NaHg2InO4 [C2/m]; r2SCAN+rVV10 with independent particles and HSE06's gap, at long wavelengths; static birefringence Δn (IPA) 0.332; zero-frequency IPA refractive index n(0) 2.12
Na₂CuAlP₂ [P4̄m2]; r2SCAN+rVV10; formation energy ΔEcp relative to the most competing phases 11 meV atom⁻¹